When La3Cu3As4 (space group I-43d) is calculated with r2SCAN+rVV10, with faces that a learned potential relaxed and DFT didn't, the formation energy of a 5 nm particle, from slabs that a learned potential relaxed and DFT didn't is -0.855 eV per atom.